First-principles data

With MEAM (force field), we obtain for hcp lithium a cell volume V (2 atoms) of 42.52 Å³ and a volume per atom of 21.26 Å³.
Calculations on Pd5S [I4/m, no. 87] with r2SCAN yield a cell volume V of 188.4 Å³ and a number of formula units Z of 2.